orthorhombic CdYCsSe3(010) surface (Cmcm, No. 63) by r²SCAN+rVV10 -> surface energy 0.38 J/m²
orthorhombic AlAsSe3 (Cmc21, No. 36) by HSE06 -> calculated least direct gap 1.93 eV, calculated band gap with spin-orbit coupling 1.38 eV
rhombohedral Au4IrRh3La8 (R-3m, No. 166) by r²SCAN -> mean Bader basin volume (La) 22.9 Å³, mean Bader basin volume (Rh) 30.0 Å³, mean Bader basin volume (Ir) 31.9 Å³, mean Bader basin volume (Au) 34.6 Å³
L21 GaTaCo2 by r²SCAN -> mean Bader charge (Co) -0.60 e, mean Bader charge (Ta) 1.15 e, mean Bader charge (Ga) 0.05 e
trigonal MnLi2N2 (P-3m1, No. 164) by r²SCAN -> calculated least direct gap 1.35 eV
Pm-3m FeNi3(110) on Pm-3m BaSnO3(110) by r²SCAN+rVV10 -> shortest distance across 1.89 Å, interface dipole 0.18 eV
hexagonal IrPt3O8 (P63mc, No. 186) by r²SCAN -> shear modulus 62.4 GPa, Young's modulus 164 GPa, Poisson ratio 0.32, density 10.5 g/cm³, hydrostatic bulk modulus 142 GPa, universal anisotropy index 0.30
orthorhombic Al2In2NSb3 (Amm2, No. 38) by HSE06 -> lowest optical phonon at the zone centre (negative if imaginary) -60.87 cm⁻¹
tetragonal Cs2GeBr2Cl4 (I4/mmm, No. 139) by r²SCAN+rVV10 -> formation energy -1.59 eV per atom
SnB2O3F2 (P31m), holes by r²SCAN + SOC -> Seebeck coefficient at 600 K (doping 1e+18 per cm³) 743 μV/K, Seebeck coefficient at 600 K (doping 1e+19 per cm³) 545 μV/K, Seebeck coefficient at 600 K (doping 1e+20 per cm³) 349 μV/K, Seebeck coefficient at 600 K (doping 1e+21 per cm³) 174 μV/K
orthorhombic MoMg3N4 (Pmn21, No. 31), neutral magnesium vacancy, 2a position, fractional coordinates 0, 0.16, 0, magnesium-rich environment by r²SCAN -> formation energy 6.98 eV
monoclinic Ba2SiO2S2 (P21/m, No. 11) by r²SCAN -> elastic constant (C11) 76.6 GPa, elastic constant (C12) 32.2 GPa, elastic constant (C13) 23.6 GPa, elastic constant (C22) 103 GPa, elastic constant (C23) 24.8 GPa, elastic constant (C33) 68.4 GPa
Li5Si2B12 (P-1) by time-dependent r²SCAN -> main peak of electron energy loss by TDDFT 19.1 eV
MnFe3 (Pmma), +1.5% uniaxial strain along [100] by PBEsol -> calculated band gap 0.00 eV
orthorhombic AuRhBa2 (Amm2, No. 38) by r²SCAN -> colour CIELAB (L*) 76, colour CIELAB (a*) 0.00, colour CIELAB (b*) 0.00, colour CIELAB (C*) 0.00
monoclinic PuRb3F6 (C2, No. 5) by r²SCAN -> electron density of states mass 24 m_e, effective density of conduction states at 300 K 2.9e+21 per cm³, distance to the next conduction band of its spin 0.03 eV, distance to the conduction bottom of the other spin 0.35 eV, hole density of states mass 28 m_e, effective density of valence states at 300 K 3.7e+21 per cm³